Crystal	Symmetry	Method	Calculated electronic band gap [eV]
SrLuSb	I4/mmm	DFT (LDA)	0.00